Simulation summary

1. ScIn2AlN4 [R3m]: r2SCAN+D3(BJ)-ATM unit cell volume (hexagonal axes) 267.3 Å³, number of formula units Z 3